{"formula": "BeZn₂O₃", "sg": "Imm2", "xc": "r²SCAN with independent particles and HSE06's gap", "reciprocal dispersive power": 30.9, "variation of the optical absorption onset with polarisation [eV]": 0.37, "ε∞ (IPA)": 3.44, "photovoltaic efficiency limit for an absorber thickness of 500 nm [%]": 0.7, "α at λ = 589 nm [per μm]": 0.00}